DFT results

| compound | symmetry | system | method | remark | result |
|---|---|---|---|---|---|
| GaAuSr | Imm2 | - | DFT-r2SCAN | - | electronic density of states N(EF) with SO coupling 0.51 per eV per atom |
| Zn2Au4CuY | R-3m | - | DFT-r2SCAN | - | hyperbolic window width 0.00 eV; average imaginary part of the interband relative permittivity (800–2500 nm) 41 |
| a-AlSiOxNy (Al:Si = 61:39, O:N = 86:14) | - | - | a learned potential | - | density ρ 2.758 g/cm³; number of atoms per unit volume 82.036 atoms/nm³; mean cation co-ordination number 4.223 |
| InTh3C2 | P63/mmc | - | DFT-r2SCAN | - | density ρ 9.78 g/cm³; decomposition energy ΔEd (compound minus competing phases) 2 meV/atom; cohesive energy Ec 6.33 eV per atom; density of states at the Fermi level 0.73 per eV per atom |
| PbCd2S2Te | Imm2 | - | TPSS | doubtful: it relaxed to a cell whose proportions differ from the given one's by over 8% | ΔEf -0.45 eV per atom |
| hexagonal Sc5Si3 (0001)/tetragonal BaS3 (101) interface | - | - | r2SCAN+rVV10 | - | shortest interatomic distance across the interface 2.35 Å; interfacial dipole -1.12 eV |
| Cd4Se3Te | Pc | - | LC-ωPBE | - | calculated largest energy gap near the Fermi level 6.019 eV; calculated gap between the highest occupied and lowest unoccupied levels 6.019 eV |
| Ga2ZnSe4 | P-42m | antisite Se on the Zn sublattice | DD-RSH-CAM | - | charge-state transition level (2+/+) referenced to the VBM 0.54 eV; charge-state transition level (2+/+) under the CBM 2.06 eV; charge-state transition level (+/0) referenced to the VBM 0.90 eV; charge-state transition level (+/0) under the CBM 1.70 eV; charge-state transition level (0/-) referenced to the VBM 1.99 eV; charge-state transition level (0/-) under the CBM 0.61 eV |
| Cr3FeTb4O12 | P2/m | - | Boltzmann equation in r2SCAN+rVV10 | - | r2SCAN BTE coherent share of κ_lat at room temperature 4.32 %; mean relative spectral width of the phonon modes at room temperature from Boltzmann transport theory at the r²SCAN level 1.86 % |
| NiCaGe | P4/nmm | - | DFT-r2SCAN | - | real dielectric function ε1(633 nm) 0.48; ε2 at 633 nm 13 |
| Hf3AuC | Pm-3m | - | DFT-r2SCAN | - | unscreened Drude plasma energy 3.28 eV; ħω of the lowest plasmon 10.05 eV; solar-weighted absorptance of an optically thick sample 54 %; T_vis of a 10 nm film 26 %; average imaginary part of the interband relative permittivity (800–2500 nm) 10 |
| ZnSi on an a-HfO2 substrate | - | - | DFT-r2SCAN | a learned potential made the glass | work function of the metal surface exposed by separating the interface 4.383 eV; unrelaxed work of adhesion 1.406 J/m² |
| alpha′H-Ca2SiO4 | Pnma | - | DFT-r2SCAN | - | stiffness coefficient c11 153 GPa; stiffness coefficient c12 78.2 GPa; stiffness coefficient c13 74.7 GPa; stiffness coefficient c22 203 GPa; stiffness coefficient c23 80.1 GPa; stiffness coefficient c33 172 GPa |
| HfAlScMgO6 | R3 | on the lattice of MgAlGaHfO6 | BLYP | - | CBM effective mass 1.89 m_e |
| C11H15N3O2 | C2/c | - | r2SCAN with spin–orbit coupling | - | energy separation of the spin-split valence bands 0.00 meV; valence-band linear Rashba/Dresselhaus spin-splitting coefficient 0.00 eV Å; SOC-induced conduction-band spin splitting 0.00 meV; spin-splitting strength α in the conduction band 0.00 eV Å |
| Sn2ZnSr2OS6 | P-421m | - | rev-vdW-DF2 | - | ΔEf -1.30 eV per atom |
| Ga4ZnAg3Ca2 | P-4m2 | - | DFT-r2SCAN | - | Ag–Ga nearest-neighbor distance 2.54 Å; Zn–Ga nearest-neighbor distance 2.59 Å; Ca–Ga nearest-neighbor distance 3.26 Å |
| NpAsS | P21/m | (010)-oriented surface, terminated by NpAsS over NpAsS | DFT-r2SCAN | - | direction-averaged surface stress (tensile positive) 0.6 N/m |
| LaPd2GeSb | P4/nmm | (100) surface | DFT-r2SCAN | - | γ_surf 1.08 J/m² |
| AgSbP2O8 | P-3 | - | DFT-r2SCAN | - | ⟨q_Bader⟩(Ag) 0.79 e; ⟨q_Bader⟩(Sb) 3.25 e; ⟨q_Bader⟩(P) 3.88 e; ⟨q_Bader⟩(O) -1.47 e |
| Ru3Sb on an a-Al2O3 substrate | - | - | DFT-r2SCAN | a learned potential made the glass; this method failed a lab check: effective work function on HfO₂ | Φm,eff 4.597 eV |
| ZnSnPAs | I212121 | - | PET-MAD-S 1.6 (machine-learned potential) | - | K0 62 GPa |
| NiTeO3 | Pnma | - | r2SCAN+U | - | calculated minimum direct energy gap 2.93 eV |
| Pd2Ti | I4/mmm | +3% uniaxial strain along [100], other dimensions held | MS2 | - | DOS near EF (about ±0.2 eV) 0.667 states/eV per atom; Fermi velocity averaged over the Fermi surface 3.404 10⁵ m/s |
| AlTa4C3 MAX phase | - | - | DFT-r2SCAN | - | maximum ρλ over the transport axes 48.8 ×10⁻¹⁶ Ω m² |
| Sr6NiZn | Amm2 | - | DFT-r2SCAN | - | V/N 45.0 A^3/atom |
| MnCuSrSe3 | P21/m | - | DFT-r2SCAN | - | density ρ 5.40 g/cm³ |
| Ba3Lu4O9 | R3 | +1.5% shear strain between [1-100] and [0001] | DFT-PBEsol | without LO-TO splitting | highest optical phonon frequency at Γ 671 cm⁻¹ |
| NiBaO3 | P63/mmc | temperature: 300 | Boltzmann equation in PET-MAD, on a structure that the potential relaxed and DFT didn't | - | average phonon thermal conductivity at room temperature from Boltzmann transport with an ML potential 18.04 W m⁻¹ K⁻¹; lattice thermal conductivity (LTC) along the highest-LTC direction, MLFF-based BTE, 300 K 47.41 W m⁻¹ K⁻¹; lattice thermal conductivity along the least conductive direction at room temperature (BTE, machine-learned potential) 3.35 W m⁻¹ K⁻¹; MLIP-based Boltzmann-transport lattice thermal conductivity anisotropy (highest/lowest direction) at room temperature 14.14; average isotopically pure lattice thermal conductivity at room temperature (BTE, machine-learning potential) 19.16 W m⁻¹ K⁻¹; average phonon linewidth as a percentage of frequency at room temperature from a BTE calculation with a machine learning potential (MLP) 1.27 % |
| LaMn2AsN2 | P21/m | - | DFT-r2SCAN | - | total magnetic moment per atom 0.00 Bohr magnetons per atom |
| GaY6Te3S2 | C2/m | - | r2SCAN+rVV10 | - | K0 73 GPa |
| C13H13Cl3N2OPt | P-1 | - | r2SCAN+rVV10 | - | H–C nearest-neighbor distance 1.08 Å; C–O nearest-neighbor distance 1.23 Å; N–C nearest-neighbor distance 1.33 Å; N–Pt nearest-neighbor distance 2.03 Å; Pt–Cl nearest-neighbor distance 2.32 Å |